Simulation summary

When AuIr<sub>3</sub>Y<sub>2</sub>Ge<sub>4</sub> in P-4m2 is calculated with r²SCAN, the width of hyperbolic range is 0.00 eV and the mean interband ε2 from 800 to 2500 nm is 40. We ran r2SCAN+rVV10 on Cr<sub>4</sub>Sr<sub>3</sub>P<sub>4</sub> in I4/mmm and found that its magnetic moment is 0.00 μB/atom. When Hf<sub>4</sub>C<sub>2</sub>AsTe in P-6m2 is calculated with r²SCAN, the resistivity times mean free path along worst axis is 49.8 ×10⁻¹⁶ Ω m². We ran HSE on CeRb<sub>2</sub>Br<sub>6</sub> in P2<sub>1</sub>/c and found that its calculated band gap is 2.70 eV. When In<sub>2</sub>ZnMgSr in I4mm is calculated with r²SCAN, the quadrupole coupling size (Mg) is 5.05 MHz, the highest NQR line (Mg) is 1.52 MHz, the field gradient Vzz (Zn) is -1.07 ×10²¹ V/m², the field gradient's asymmetry (Zn) is 0.00, the quadrupole coupling size (Zn) is 3.15 MHz and the highest NQR line (Zn) is 0.944 MHz. When Co on Mo's site in ErMoO4F in P21/c is calculated with r2SCAN with HSE06 band edges, the zero phonon line (hole capture at charge -2) is 2.93 eV, the relaxation energy (hole capture at charge -2) is 0.89 eV, the mean phonon energy (hole capture at charge -2) is 71 meV, the lower bound on the Huang Rhys factor (hole capture at charge -2) is 12.5, the classical barrier to nonradiative capture (hole capture at charge -2) is 1.18 eV and the emission peak if radiative (hole capture at charge -2) is 2.05 eV. When Rh<sub>2</sub>PdK<sub>2</sub>O<sub>6</sub> in C2/m is calculated with r²SCAN, the electron density of states mass is 9.1 m_e, the effective density of conduction states at 300 K is 6.9e+20 per cm³, the distance to the next conduction band is 0.00 eV, the hole mass is 8.8 m_e, the hole density of states mass is 17 m_e and the effective density of valence states at 300 K is 1.8e+21 per cm³. When AlB4P3As2 in R3m (at 6 GPa) is calculated with vdW-DF2, the volume is 14.3 Å³/atom. When V<sub>3</sub>TeSe<sub>5</sub> in Cm (on the lattice of Ta3TeSe5) is calculated with HSE06+D3(BJ) (remark: doubtful), the density of states within about 0.2 eV of the Fermi level is 0.207 states/eV per atom. When ThCs<sub>2</sub>Te<sub>3</sub> in C2/m is calculated with HSE, the calculated least direct gap is 2.79 eV, the calculated band gap with spin-orbit coupling is 2.54 eV and the calculated least direct gap with spin-orbit coupling is 2.64 eV. We ran HSE on PdLaF<sub>6</sub> in P-1 and found that its sizes of the largest moments within atomic spheres (Pd) is 0.63 μB. When Zn<sub>2</sub>VO<sub>7</sub>P in Cm is calculated with r²SCAN, the mean Bader charge (Zn) is 1.45 e, the mean Bader charge (V) is 2.33 e, the mean Bader charge (P) is 3.89 e and the mean Bader charge (O) is -1.30 e. We ran r²SCAN on Ga<sub>2</sub>SrB<sub>2</sub>O<sub>7</sub> in Cmcm and found that its hydrostatic bulk modulus is 89.5 GPa. We ran r2SCAN+rVV10 with HSE06 band edges on Pn-3m SiC2N4(100) on Pnma YF3(010) and found that its valence offset (film less substrate) is 3.97 eV and its conduction offset (film less substrate) is -0.785 eV. We ran r²SCAN on PbCd<sub>5</sub>Se<sub>4</sub>Te<sub>2</sub> in P3m1 and found that its volume is 32.6 Å³/atom. When Mo<sub>V</sub> in Zn<sub>6</sub>VO<sub>16</sub>P<sub>3</sub> in P1 is calculated with the study of a defect (r2SCAN, along one configuration coordinate), the width of the defect's emission band at half its height, at 300 K is 0.77 eV and the defect's Huang-Rhys factor is 16.3. When CoLuC<sub>2</sub> in Amm2 (+0.75% shear strain between [001] and [010]) is calculated with GGA-PBEsol, the lowest optical phonon at the zone centre (negative if imaginary) is 176.1 cm⁻¹. When a Pmn2<sub>1</sub> Te<sub>2</sub>SO<sub>7</sub>(010)/P4<sub>2</sub>/mnm TiO<sub>2</sub>(100) junction is calculated with r2SCAN+rVV10, the work of separation is 0.317 J/m², the shortest distance across is 2.22 Å and the interface dipole is -1.08 eV. We ran r2SCAN+rVV10 on a Fm-3m Cu(100)/Ia-3 AgSbF<sub>6</sub>(110) junction (remark: this method failed a lab check: work of separation) and found that its work of separation is 0.933 J/m². We ran r²SCAN on Li15MgCu8Sn8 in F-43m and found that its least plasma energy over polarisations is 6.30 eV, its ratio of the second-greatest to the greatest of the three principal plasma energies is 1, its share of sunlight that a flat surface absorbs is 33 %, its transmittance of daylight through a film 10 nm thick is 85 %, its plasmonic quality −ε1/ε2 at 633 nm is 1.72 and its reflectance at 633 nm is 62 %. We ran r²SCAN on Al<sub>4</sub>GaBa<sub>2</sub>Ge<sub>3</sub> in P-4m2 and found that its mean Bader charge (Ba) is 1.21 e, its mean Bader charge (Ga) is -1.18 e, its mean Bader charge (Al) is 1.08 e and its mean Bader charge (Ge) is -1.85 e. When n-type conduction in cadmium oxalate in P2<sub>1</sub>/c is calculated with HSE06 + SOC, the Seebeck coefficient at 300 K (doping 1e+18 per cm³) is -740 μV/K, the Seebeck coefficient at 300 K (doping 1e+19 per cm³) is -541 μV/K, the Seebeck coefficient at 300 K (doping 1e+20 per cm³) is -344 μV/K and the Seebeck coefficient at 300 K (doping 1e+21 per cm³) is -158 μV/K. We ran PBEsol+DMFT at 600 K with a fixed double counting on Fe4AlGe in C2/m and found that its magnetic ions' share of the states at the poorer edge of the gap by DMFT, taken as 0 if there is no gap or a wide band sets it is 0.00 % and its mean lasting moment of the Fe atoms by DMFT is 1.76 μB. We ran r2SCAN+rVV10 on a Pm-3m Fe<sub>4</sub>N(100)/Pnma BaI<sub>2</sub>(100) junction (remark: this method failed a lab check: work of separation) and found that its work of separation is 0.96 J/m². We ran r2SCAN + SOC on Ag<sub>2</sub>AsPSe<sub>4</sub> in P1 and found that its undoped carriers of each sign (900 K) is 1.4e+16 per cm³. We ran GGA-PBEsol on TaSrNO<sub>2</sub> in I4cm and found that its elastic constant C33 is 215.4 GPa, its elastic constant C44 is 109.8 GPa, its highest zone-centre vibration of the computed cell is 912.8 cm⁻¹, its Poisson's ratio (Hill average) is 0.223, its longitudinal speed of sound in a polycrystal is 6.027 km/s and its transverse speed of sound in a polycrystal is 3.600 km/s. We ran GGA-PBEsol on Rh substituting for Si in zinc-blende SiGe in F-43m (1 in 16) (remark: doubtful: the moment doesn't fit the electron count, so bands are partly filled on this k-mesh) and found that its net spin moment of the cell is 0.553 μB and its largest spin moment on one atom is 0.136 μB. We ran PET-OMat-S (machine-learned potential) on MoNbGe<sub>4</sub> in C2/m and found that its lowest optical phonon at the zone centre (negative if imaginary) is 131.1 cm⁻¹. When ordered Cd<sub>0.2</sub>Hg<sub>0.8</sub>S<sub>0.4</sub>Se<sub>0.6</sub> in Cm is calculated with PET-MAD-S 1.6 (machine-learned potential), the bulk modulus is 50 GPa. When HgNbI6 in C2/m is calculated with r2SCAN+rVV10, the mean Bader basin volume (Hg) is 24.5 Å³, the mean Bader basin volume (Nb) is 14.9 Å³ and the mean Bader basin volume (I) is 44.4 Å³. We ran r2SCAN+rVV10 on a C2/m Ni<sub>3</sub>Sn<sub>4</sub>(100)/Pmc2<sub>1</sub> AlGaN<sub>2</sub>(100) [wurtzite (11-20)] junction, coincidence cell 3 and found that its shortest distance across is 1.89 Å. We ran GGA-PBEsol on Fe4RuSi5 in Pmma and found that its calculated band gap is 0.00 eV.